First-principles data

Br5Cd2Cl2Cs3 (space group I4/mmm)
functional: r2SCAN+rVV10
mean Bader charge (Cs): 0.87 e
mean Bader charge (Cd): 1.12 e
mean Bader charge (Br): -0.66 e
mean Bader charge (Cl): -0.76 e

CuNi2PdSc4 (space group R-3m)
functional: r2SCAN meta-GGA
plasma frequency: 5.00 eV
rms Fermi velocity: 5.21 ×10⁵ m/s
resistivity times mean free path: 10.6 ×10⁻¹⁶ Ω m²
lowest plasma frequency: 4.97 eV
highest plasma frequency: 5.02 eV
resistivity times mean free path along best axis: 10.5 ×10⁻¹⁶ Ω m²

Sr2LaBiO6 (space group P21/c)
functional: r2SCAN meta-GGA
shear modulus: 53.5 GPa
Young's modulus: 139 GPa
Poisson ratio: 0.30
density: 6.47 g/cm³
hydrostatic bulk modulus: 117 GPa
universal anisotropy index: 0.27

CoFe6Ge (space group R-3m)
functional: Meep, on r2SCAN
wire-grid extinction ratio at 365 nm: 32.0 dB
wire-grid transmittance at 365 nm: 66 %

BrCs2IO8 (space group I-4m2)
functional: r2SCAN meta-GGA
lattice constant a: 5.867 Å
density: 3.932 g/cm³

Ba2MgSr8 (space group C2/m), (0 0 1) face, 8.7 Å slab
functional: GAM
density of states within about 0.2 eV of the Fermi level: 1.519 states/eV per atom

PbAlOsO6 (space group P312)
functional: r2SCAN meta-GGA
calculated band gap: 0.16 eV

FeO4Ta (space group Pnc2)
functional: r2SCAN + spin-orbit coupling
magnetic anisotropy energy: 0.13 meV per magnetic atom

cubic HoTe (100)/monoclinic Bi2Se3O10 (110)
functional: r2SCAN+rVV10
shortest distance across: 2.07 Å
interface dipole: -0.935 eV

Ag3O4P (space group P-43n), electrons as charge carriers
functional: r2SCAN + spin-orbit coupling
remark: The undoped crystal's own electrons and holes change the coefficient by 10 μV/K or more up to 10¹⁸ per cm³ at 600 K and up to 10¹⁹ at 900 K, and the second set's often at heavier doping and lower temperature too. Those values hang on the gap, and on giving electrons and holes the same relaxation time. r2SCAN usually makes a gap too narrow. HSE06 gives these bands a gap of 1.76 eV
Seebeck coefficient at 600 K (doping 1e+18 per cm³): -425 μV/K
Seebeck coefficient at 600 K (doping 1e+19 per cm³): -273 μV/K
Seebeck coefficient at 600 K (doping 1e+20 per cm³): -107 μV/K

Au2CaSr (space group Amm2)
functional: r2SCAN meta-GGA
nearest neighbours (Au–Au): 2.92 Å
nearest neighbours (Sr–Au): 3.16 Å
nearest neighbours (Ca–Au): 3.18 Å

Cs3Rb2Br5 (space group C2/m)
functional: r2SCAN+rVV10
mean Bader charge (Cs): 0.83 e
mean Bader charge (Rb): 0.84 e
mean Bader charge (Br): -0.84 e